Computed values

compound; space group; system; theory; Seebeck coefficient at 600 K (doping 1e+18 per cm³) [μV/K]; Seebeck coefficient at 600 K (doping 1e+19 per cm³) [μV/K]; Seebeck coefficient at 600 K (doping 1e+20 per cm³) [μV/K]; Seebeck coefficient at 600 K (doping 1e+21 per cm³) [μV/K]
BaZnSn2F8; P-1; electrons; r2SCAN + SOC; -693; -496; -303; -139